Q: What does DFT (PBEsol) give for Al2S3 (aluminum sulfide) in R-3c?
A: The conventional cell volume (hexagonal axes) is 512.2 Å³ and the number of formula units Z is 6.

Task: estimate the PET-OMat-S (machine-learned potential) result for La2AuCuGe2 in P-6m2.
Answer: volume of the conventional unit cell (Z = 1) 139.2 Å³

Task: estimate the r²SCAN+rVV10 result for Mn2BrI5 in Amm2.
Answer: volume of the conventional unit cell (16 atoms) 538.1 Å³ and volume per atom 33.63 Å³

Task: estimate the hybrid DFT (HSE06) result for Cu2SnGeTe4 in I-42m.
Answer: unit cell volume (16 atoms) 498.6 Å³ and volume per atom 31.16 Å³

Q: What does r²SCAN+U give for alpha-iron(II) molybdate?
A: The volume of the conventional unit cell is 620.2 Å³ and the number of formula units Z is 8.

Q: What does N12 give for Cs3AuCl2 in I4/mmm?
A: The volume of the unit cell is 541.8 Å³ and the number of formula units Z is 2.

Task: estimate the PET-OMAD-S (machine-learned potential) result for alpha-NaFeO2-type lithium indium diselenide.
Answer: cell volume (hexagonal axes) 252.8 Å³, number of formula units Z 3 and volume per atom 21.07 Å³

Q: What does PET-OMat-S (machine-learned potential) give for TiO (titanium monoxide) in Pm-3m?
A: The unit cell volume is 67.51 Å³ and the number of atoms in the cell is 6.